Q: What does r2SCAN give for TaBe3 [R-3m]?
A: The net magnetization is 0.00 μ_B/atom.

Q: What does r2SCAN give for Ti2MnAu [P4/mmm]?
A: The net magnetization is 0.00 μ_B/atom.

Task: estimate the PBEsol result for tetragonal CrZn [P4/nmm] (spins up-down-up-down).
Answer: net magnetization 0.00 μ_B/atom

Q: What does r²SCAN+rVV10 give for orthorhombic Si5Se2S8 [Ibam]?
A: The net magnetization is 0.00 μ_B/atom.